1. Tl2MgB4O10 (P21/c, monoclinic): DFT-r2SCAN modulus of rigidity 85 GPa, Young's modulus of elasticity 219 GPa
2. ScAlF6 (R-3, rhombohedral): DFT-r2SCAN electronic band gap at the r2SCAN level without SOC 7.52 eV